With HSE, we obtain for Rb₂Na₂AuBr₂Cl [P2/m] a cell volume V (8 atoms) of 280.4 Å³.
Calculations on Mg2AuAlSe4 [I-42m] with r2SCAN+rVV10 yield a cell volume V of 398.7 Å³, a number of atoms in the cell of 16 and a volume per atom of 24.92 Å³.
Calculations on CuAu-type NaBi with PET-MAD-S 1.6 (machine-learned potential) yield a cell volume V (Z = 1) of 56.64 Å³ and a volume per atom of 28.32 Å³.
With GGA-PBEsol, we obtain for Mg4SiGeO8 [P3m1] a cell volume V of 150.7 Å³ and a number of formula units Z of 1.
With r2SCAN+rVV10, we obtain for Rb2SrH2F2 [I4/mmm] a cell volume V of 322.0 Å³ and a number of formula units Z of 2.
With r2SCAN+U, we obtain for BaSrTiF6 [Aea2] a cell volume V of 605.9 Å³ and a number of atoms in the cell of 36.
With GFN1-xTB (tight binding), we obtain for TiS₂ [I4₁/amd] (remark: doubtful: it relaxed to a cell whose proportions differ from the given one's by over 8%) a cell volume V (Z = 4) of 238.4 Å³.
Calculations on CeZn2Al2 [I4/mmm] with SevenNet-0 (machine-learned potential) yield a cell volume V of 192.1 Å³ and a number of formula units Z of 2.
Calculations on h-TbInO₃ with optB86b-vdW yield a cell volume V of 426.6 Å³ and a number of formula units Z of 6.
With HSE, we obtain for BaAg₂InSn [I4̄m2] a cell volume V (10 atoms) of 274.8 Å³ and a volume per atom of 27.48 Å³.
With HSE, we obtain for HfTa₆P₄ [P6̄m2] a cell volume V of 176.5 Å³, a number of atoms in the cell of 11 and a volume per atom of 16.04 Å³.
With r2SCAN+rVV10, we obtain for BaPdTeO₆ [P312] a cell volume V (9 atoms) of 136.2 Å³.
With r²SCAN, we obtain for Cr₂Ni₉Pd [P4/mmm] a cell volume V of 135.8 Å³ and a number of formula units Z of 1.
Calculations on Pd₂BeAl [P4/mmm] with r²SCAN yield a cell volume V of 50.92 Å³ and a number of formula units Z of 1.
With GGA-PBEsol, we obtain for NdGaO₃ [R3̄c] a cell volume V (hexagonal axes) of 340.3 Å³ and a number of formula units Z of 6.
With EAM (force field), we obtain for Fe₃NiCo₂ [Cmmm] (remark: doubtful: it relaxed to a cell whose proportions differ from the given one's by over 8%) a cell volume V of 137.1 Å³ and a number of atoms in the cell of 12.